Computed values

r2SCAN+rVV10 run on Bi2Ba3F (space group Cmcm, No. 63) finished: volume-normalized absorption cross section of a small nanosphere in water (400–700 nm) = 11 μm²/μm³, volume-normalized absorption cross section of a small nanosphere in water (700–1350 nm) = 7.6 μm²/μm³